First-principles data

DFT-r2SCAN gives cubic Mg₂HfO₄ in No. 227 a formation energy per atom of -3.25 eV/atom.
PBE0 predicts that Hf4SnS3Se7 in P3m1 (+1.6% uniaxial strain along [1-100]) has a computed Eg (direct) of 2.586 eV.
r2SCAN with spin–orbit coupling gives Fe3Ni12Zn in P4/mmm a magnetocrystalline anisotropy constant of -0.26 MJ/m³ and a spin magnetization of 1.14 T.
DFT-r2SCAN predicts that monoclinic Au₃Sn₂Ge₂ in No. 12 has an elastic stiffness constant C46 of -5.0 GPa.
r2SCAN+U gives EuRh2P2 in I4/mmm a TCW of -35 K.
DFT-r2SCAN predicts that scheelite-type ZrSiO₄ has a Froehlich coupling parameter of the electron polaron of 6.91, an αh of 3.65, a hole polaron binding energy of 320 meV and a ⟨ħω_LO⟩ of 84 meV.
r2SCAN+rVV10 predicts that a neutral C vacancy in ZnC4N6 in Pnma (site 4c at 0.06 0.25 0.48, C-rich) has a Δμ_tot of 0.0 μB.
r2SCAN and r2SCAN+rVV10 predicts that defect stannite ZnIn2Se4 in I-42m has a static relative permittivity of 10.4.